Computed values

| Formula | Symmetry | Functional | Magnetization M [μB/atom] |
|---|---|---|---|
| spinel zinc rhodate | - | r²SCAN+rVV10 | 0.00 |
| hexagonal Ti2Fe3Ga | P63/mmc | r2SCAN meta-GGA | 0.62 |
| tetragonal IrPt14CuSi8 | P-42m | OFR2 | 0.00 |
| TaCoB | Pmmn | r²SCAN+rVV10 | 0.00 |